Simulation summary

compound, space group, method, result
BaSr2Pd, No. 63, r²SCAN+rVV10, volume of the conventional unit cell (16 atoms) 652.3 Å³; volume per atom 40.77 Å³
SrZrPt2, No. 123, hybrid DFT (HSE06), cell volume 87.31 Å³; number of formula units Z 1; volume per atom 21.83 Å³
P2BrCl7, No. 4, r²SCAN+D4, conventional cell volume 573.4 Å³; number of formula units Z 2; volume per atom 28.67 Å³
Co7Cu, Imm2, DFT (r2SCAN), volume of the conventional unit cell 172.5 Å³; number of atoms in the cell 16
In4Sn3Pb, No. 121, MACE-MPA-0 (machine-learned potential), cell volume (16 atoms) 460.0 Å³
Ti2Co3NiAl10, Amm2, hybrid DFT (HSE06), volume of the unit cell (32 atoms) 431.4 Å³
Cu2HgPbS2Se2, No. 42, DFT (r2SCAN), unit cell volume (Z = 4) 763.1 Å³
Sc2Ni2O7, No. 227, DFT (PBEsol), cell volume (Z = 8) 839.2 Å³
ordered In0.2Ga0.8P0.6As0.4, No. 44, DFT (PBEsol), volume of the conventional unit cell 442.4 Å³; number of atoms in the cell 20
D022 titanium trialuminide, -, PET-OMat-S (machine-learned potential), unit cell volume 126.7 Å³; number of atoms in the cell 8
Hf2Ti3VN6, No. 8, DFT (PBEsol), unit cell volume (24 atoms) 239.5 Å³
ordered Ga0.5Al0.5Sb, No. 8, DFT (PBEsol), volume of the conventional unit cell (24 atoms) 695.0 Å³; volume per atom 28.96 Å³
monazite-type anhydrous calcium sulfate, -, DFT (r2SCAN), unit cell volume 307.9 Å³; number of atoms in the cell 24
Zn2In2S5, R3m, DFT (PBE), "unit cell volume (hexagonal axes, Z = 3) 616.7 Å³"
MgAgInS3, Cm, DFT (LDA), unit-cell volume 276.0 Å³; number of formula units Z 2
YAg2In4, P4/mmm, DFT (LDA), volume of the conventional unit cell 152.6 Å³; number of formula units Z 1
Mn2Fe21B6, Fm-3m, DFT (r2SCAN), unit cell volume 1217 Å³; number of atoms in the cell 116; volume per atom 10.49 Å³
CaAgAuAl2, No. 129, DFT (r2SCAN), cell volume 202.7 Å³; number of formula units Z 2